First-principles data

IrNiZr (Imma, orthorhombic) by DFT-r2SCAN -> stiffness matrix element C44 105 GPa, stiffness matrix element C55 122 GPa, stiffness matrix element C66 74.4 GPa